First-principles data

crystal  symmetry  system  method  remark  result
orthorhombic perovskite HoGaO₃  -  -  DFT (r2SCAN)  -  conduction-band density-of-states effective mass 0.44 m_0; 300 K effective density of conduction-band states NC 7.3e+18 cm^-3; splitting between the lowest and second-lowest conduction bands 1.93 eV
Pd1 Pt1 Sr6  Amm2  -  r2SCAN+rVV10  -  electronic density of states N(EF) with SO coupling 0.44 per eV per atom
Ca2Hf3S8  C2/m  at 600 K  DFT (r2SCAN)  -  frequency at 50% cumulative lattice thermal conductivity 35 1/cm; frequency at 90% cumulative lattice thermal conductivity 100 1/cm
Se4 Y3  C2/m  -  r2SCAN+rVV10  -  λ_dip (reflectance) 650 nm; dip reflectivity R_dip 11 %
Hg1 Mg2 Se5 Zn2  I-4m2  (001) slab, top layer half a plane of Hg, then Se, from the bulk band edges  r2SCAN+rVV10  -  surface ionization potential (IP) 5.59 eV
B2 K2 O6 Zr1  R-3m  B-site vacancy (VB)  r2SCAN with HSE06 band edges  -  FWHM at 300 K of the luminescence from electron capture by a centre of charge -2 0.80 eV
NbZn2Ga  P4/mmm  (112) surface  DFT (r2SCAN)  -  γ_surf 1.83 J m-2
KW3Cl9  P-31m  -  r2SCAN+U  -  shortest W–Cl distance 2.43 Å; shortest K–Cl distance 3.33 Å
B1 Ca2 Cl1 N2  Pnma  electrons as charge carriers  r2SCAN + SOC  -  Seebeck coefficient (1e+18 cm⁻³ doping, 900 K) -556 μV K⁻¹; Seebeck coefficient (1e+19 cm⁻³ doping, 900 K) -361 μV K⁻¹; Seebeck coefficient (1e+20 cm⁻³ doping, 900 K) -186 μV K⁻¹; Seebeck coefficient (1e+21 cm⁻³ doping, 900 K) -103 μV K⁻¹
K2 Se4 Sr1 Zr1  P2/m  -  r2SCAN+rVV10 shifted to the HSE06 gap  -  static refractive index n(0) 2.41; optical permittivity ε_opt 5.81; refractive index at 589 nm 2.69; birefringence in the long-wavelength limit 0.226; birefringence at 589 nm 0.372; absorption threshold for vertical transitions at α = 1 μm⁻¹ 1.82 eV
Cr1 Fe10 Pd4 V1  Cmmm  -  vdW-DF2  doubtful: it includes the strain energy of another functional's geometry  ΔEf 0.12 eV atom⁻¹
hexagonal NbN(10-11) on rhombohedral Ba₃V₂O₈(0001), fit 3  -  -  r2SCAN+rVV10  this method failed a lab check: work of separation  ideal work of separation 1.28 J m-2